Calculations on TaHfMo$_2$P$_4$ (Pmm2, no. 25) with DFT-r2SCAN yield an electron-phonon coupling constant λ of 0.280 and an electrons' mean free path at 300 K of 7.750 nm.

With DFT-r2SCAN, we obtain for CuPSe (Pmn2$_1$, no. 31) an electron-phonon coupling constant λ of 0.447 and an electrons' mean free path at 300 K of 6.691 nm.

Calculations on ZrNbW$_2$C$_2$ (Pm, no. 6) with DFT-r2SCAN yield an electron-phonon coupling constant λ of 0.442 and an electrons' mean free path at 300 K of 6.099 nm.

With DFT-r2SCAN, we obtain for ScIrRh$_6$ (Fm$\bar{3}$m, no. 225) an electron-phonon coupling constant λ of 0.368 and an electrons' mean free path at 300 K of 7.820 nm.